| Crystal | Method | Result |
|---|---|---|
| 1L-magnesium bromide/1L-MoSTe | r2SCAN+rVV10 | binding energy per unit area 12.3 meV/Å^2; vertical distance between the layers 3.82 angstrom; interfacial dipole step ΔV -0.0831 eV |
| Mo0.5W0.5S2 on MoTeSe | r2SCAN+rVV10 | binding energy per unit area 17.60 meV/Å^2; vertical distance between the layers 3.44 angstrom; interfacial dipole step ΔV -0.008 eV |
| 1L-tin disulfide/1L-PtSSe | r2SCAN+rVV10 | binding energy per unit area 13.33 meV/Å^2; vertical distance between the layers 3.485 angstrom; interfacial dipole step ΔV -0.036 eV |
| 1L-BiClTe/1L-GeBi2Te4 | r2SCAN+rVV10 | binding energy per unit area 12.79 meV/Å^2; vertical distance between the layers 3.664 angstrom |